First-principles data

formula & symmetry & theory & (ρλ)_max (worst transport axis) [×10⁻¹⁶ Ω m²] \\
\hline
Ca2Ag3InGe4 & P-4m2, tetragonal & DFT-r2SCAN & 82.5 \\
Sr4Pd3Ag & Pmm2, orthorhombic & DFT-r2SCAN & 31.7 \\
Mg6AuGa2 & Immm, orthorhombic & DFT-r2SCAN & 19.5 \\
Sc2SbSe & Pnma, orthorhombic & DFT-r2SCAN & 66.3 \\